formula; symmetry; case; theory; result; measured
MnP-type platinum monogermanide (PtGe); -; -; r²SCAN; "heat capacity C_v at 50 K 19.2 J/(mol K); heat capacity C_v at 100 K 35.6 J/(mol K); heat capacity C_v at 200 K 45.4 J/(mol K); heat capacity C_v at 298 K 47.8 J/(mol K); heat capacity C_v at 600 K 49.4 J/(mol K); heat capacity C_v at 1000 K 49.6 J/(mol K)"; -
La-Mg-Cu compound La5MgCu4; #123; -; r²SCAN; "convex hull distance ΔE_hull 48 meV atom⁻¹; atomisation energy per atom 3.80 eV atom⁻¹; density of states at the Fermi level 0.84 per eV per atom; bare electronic specific heat coefficient γ 19.9 mJ/(mol K²); theoretical density 6.29 g/cc"; -
MnNpO4; Cmmm; -; r²SCAN+U; "convex hull distance ΔE_hull 79 meV atom⁻¹; density of states at the Fermi level 0.16 per eV per atom; bare electronic specific heat coefficient γ 2.22 mJ/(mol K²); theoretical density 7.82 g/cc; total DOS at the Fermi energy calculated with SOC 0.15 per eV per atom"; -
Ba-Zn-In compound Ba2ZnIn; #123; -; r²SCAN; "convex hull distance ΔE_hull 61 meV atom⁻¹; atomisation energy per atom 2.32 eV atom⁻¹; density of states at the Fermi level 0.71 per eV per atom; bare electronic specific heat coefficient γ 6.68 mJ/(mol K²); theoretical density 5.12 g/cc"; -
Sr2Ag2SbP; P-6m2; -; r²SCAN+rVV10; "vibrational entropy S_vib at T = 50 K 42.6 J/(mol K); vibrational entropy S_vib at T = 100 K 108.0 J/(mol K); vibrational entropy S_vib at T = 200 K 198.0 J/(mol K); vibrational entropy S_vib at T = 298 K 255.0 J/(mol K); vibrational entropy S_vib at T = 600 K 357.6 J/(mol K); vibrational entropy S_vib at T = 1000 K 433.8 J/(mol K)"; -
orthorhombic CaVO3; -; -; r²SCAN+U; "heat capacity C_v at 50 K 9.5 J/(mol K); heat capacity C_v at 100 K 36.5 J/(mol K); heat capacity C_v at 200 K 77.0 J/(mol K); heat capacity C_v at 298 K 97.0 J/(mol K); heat capacity C_v at 600 K 116.5 J/(mol K); heat capacity C_v at 1000 K 121.5 J/(mol K)"; -
lithium iridium silicide Li2IrSi3; #194; -; PBEsol+SOC; "superconducting gap Δ 0.26 meV; relative variation of the superconducting energy gap Δ 44 %; superconducting London penetration depth 61 nm; superconducting coherence length 290 nm; renormalized Sommerfeld coefficient γ_0(1 + λ_ep) 5.9 mJ/(K² mol of formula units); D(E_F) including both spins 0.28 per eV per atom"; Li2IrSi3 (trigonal, P31c): Sommerfeld coefficient = 5.298 mJ/(mol K²) (specific heat)
CaScNi2Ga; Imm2; -; r²SCAN; "convex hull distance ΔE_hull 107 meV atom⁻¹; atomisation energy per atom 4.06 eV atom⁻¹; density of states at the Fermi level 0.74 per eV per atom; bare electronic specific heat coefficient γ 8.70 mJ/(mol K²); theoretical density 5.21 g/cc"; -
HfZrMoZn; P4mm; (110) surface, 4.8 Å film; PBEsol+DMFT; γ_el 7.940 mJ/(mol K²); -
V-Cr-Ga compound VCr2Ga; #40; -; r²SCAN; "heat capacity C_v at 50 K 15.6 J/(mol K); heat capacity C_v at 100 K 53.6 J/(mol K); heat capacity C_v at 200 K 84.0 J/(mol K); heat capacity C_v at 298 K 92.0 J/(mol K); heat capacity C_v at 600 K 98.0 J/(mol K); heat capacity C_v at 1000 K 99.2 J/(mol K)"; -
Fe-Ni-Zn compound Fe4Ni5Zn; #47; -; r²SCAN; "convex hull distance ΔE_hull 20 meV atom⁻¹; atomisation energy per atom 4.45 eV atom⁻¹; density of states at the Fermi level 0.51 per eV per atom; bare electronic specific heat coefficient γ 12.1 mJ/(mol K²); theoretical density 8.57 g/cc"; -
scheelite-type calcium selenate (CaSeO4); -; -; PBEsol; "average linear thermal expansion coefficient at 300 K 14.20 ppm/K; mean Gruneisen parameter ⟨γ⟩ (300 K) 1.436; C_p(300 K) 113.58 J/(mol K); entropy at 298.15 K 114.78 J/(mol K)"; -
calcium palladium silicide Ca5Pd6Si6; #229; -; r²SCAN; "convex hull distance ΔE_hull 0.0 meV atom⁻¹; atomisation energy per atom 4.54 eV atom⁻¹; density of states at the Fermi level 0.32 per eV per atom; bare electronic specific heat coefficient γ 12.8 mJ/(mol K²); theoretical density 5.11 g/cc"; -
titanium palladium antimonide TiPdSb; #62; -; r²SCAN; "convex hull distance ΔE_hull 74 meV atom⁻¹; atomisation energy per atom 4.35 eV atom⁻¹; density of states at the Fermi level 0.39 per eV per atom; bare electronic specific heat coefficient γ 2.76 mJ/(mol K²); theoretical density 8.32 g/cc; formation energy E_f calculated with spin–orbit coupling (SOC) -0.566 eV atom⁻¹"; -
Ti4CoAl3; Cm; (010) surface, 4.5 Å film; PBEsol+DMFT; γ_el 63.040 mJ/(mol K²); -
rubidium protactinium tungsten oxide Rb2PaW3O12; #166; -; r²SCAN; "convex hull distance ΔE_hull 46 meV atom⁻¹; atomisation energy per atom 6.27 eV atom⁻¹; density of states at the Fermi level 0.35 per eV per atom; bare electronic specific heat coefficient γ 14.8 mJ/(mol K²); theoretical density 6.49 g/cc; formation energy E_f calculated with spin–orbit coupling (SOC) -2.613 eV atom⁻¹"; -